Computed values

Task: estimate the DFT (r2SCAN) result for Pb4Gd3BiO14 in R-3m.
Answer: T_CW -7.5 K